Q: What does GGA-PBEsol give for BaHg2P2 (space group P-3m1)?
A: The volume of the unit cell is 124.3 Å³ and the number of atoms in the cell is 5.

Q: What does PET-OMat-S (machine-learned potential) give for CaHfH6 (space group R-3m)?
A: The volume of the conventional unit cell (hexagonal axes) is 185.1 Å³ and the number of atoms in the cell is 24.

Task: estimate the HSE result for wolframite indium orthoniobate.
Answer: volume of the unit cell (Z = 2) 144.1 Å³

Task: estimate the DFT-LDA result for C15 ZrMo2 (space group Fd-3m).
Answer: unit-cell volume (Z = 8) 419.8 Å³ and volume per atom 17.49 Å³